Q: What does r²SCAN give for briartite (Cu2FeGeS4) (evaluated at temperature T = 300 K)?
A: The frequency below which heat is carried (50%) is 42 cm-1 and the frequency below which heat is carried (90%) is 75 cm-1.

Q: What does r²SCAN give for barium iridate (space group C2/c)?
A: The colour CIELAB (L*) is 52, the colour CIELAB (a*) is -1, the colour CIELAB (b*) is 1 and the colour CIELAB (C*) is 2.

Q: What does r²SCAN give for In on Al's site in amorphous HfAl2O5 (mean over sites, Fermi level at the valence band's top, against tetragonal In and fcc Al) (remark: the same calculation in HSE06 failed its lab check; a learned potential made the glass)?
A: The formation energy (charge +1) is 4.21 eV, the formation energy (charge 0) is 4.41 eV, the formation energy (charge -1) is 8.58 eV and the formation energy (charge -2) is 11.76 eV.

Q: What does r²SCAN give for YFeNiP2 (space group I-4m2)?
A: The resistivity times mean free path along worst axis is 17.2 ×10⁻¹⁶ Ω m² and the spin polarisation of current is 33 %.